With r²SCAN, we obtain for orthorhombic LiTi3N4 (space group Cmmm, no. 65) a cell volume (Z = 2) of 148.3 Å³.